At the PET-MAD-S 1.6 (machine-learned potential) level, diyttrium carbide electride shows a cell volume V (hexagonal axes, 9 atoms) of 211.9 Å³.
At the r²SCAN level, LuZrTaO6 (space group Pmn21) shows a cell volume V of 208.3 Å³, a number of formula units Z of 2 and a volume per atom of 11.57 Å³.
According to r²SCAN, LaZnAuAg (space group R3m, no. 160) has a cell volume V (hexagonal axes) of 268.6 Å³ and a number of formula units Z of 3.
At the r2SCAN+rVV10 level, BaLaNiS3 (space group Cmcm, no. 63) shows a cell volume V (24 atoms) of 587.5 Å³.
According to r²SCAN, Pd7AuGe (space group Imm2, no. 44) has a cell volume V of 272.9 Å³, a number of atoms in the cell of 18 and a volume per atom of 15.16 Å³.
At the HSE06 level, Ge2HfTiO6 (space group R3m, no. 160) shows a cell volume V (hexagonal axes) of 392.4 Å³, a number of formula units Z of 3 and a volume per atom of 13.08 Å³.
At the PBE level, SmMgAu2 (space group Fm-3m) shows a cell volume V of 348.6 Å³, a number of formula units Z of 4 and a volume per atom of 21.79 Å³.
According to r²SCAN, AsSe2 (space group C2, no. 5) has a cell volume V (Z = 8) of 695.3 Å³.
According to r2SCAN+D3(BJ), Sb2SSe2 (space group R3m) has a cell volume V (hexagonal axes) of 391.9 Å³ and a number of formula units Z of 3.
At the PET-MAD-S 1.6 (machine-learned potential) level, Nb2CuAl (space group Pmmm, no. 47) shows a cell volume V of 62.37 Å³ and a number of atoms in the cell of 4.
According to PBE, Y3ScAu4 (space group Im-3m, no. 229) has a cell volume V (16 atoms) of 360.9 Å³.
According to PBEsol, SrHf2W2S6 (space group P4/mmm) has a cell volume V (Z = 1) of 211.9 Å³ and a volume per atom of 19.26 Å³.
At the PET-MAD-S 1.6 (machine-learned potential) level, Rb2CaMgSb2 (space group P2_1/m, no. 11) shows a cell volume V of 447.6 Å³ and a number of formula units Z of 2.
According to r²SCAN, Li4FeSb2 (space group P-4m2, no. 115) has a cell volume V of 127.9 Å³, a number of atoms in the cell of 7 and a volume per atom of 18.27 Å³.
At the r²SCAN level, Ca2Ir2B (space group Immm, no. 71) shows a cell volume V (Z = 2) of 178.8 Å³.
According to r²SCAN, Sr2Ca2Ni3C5 (space group C2/m, no. 12) has a cell volume V (Z = 2) of 400.1 Å³.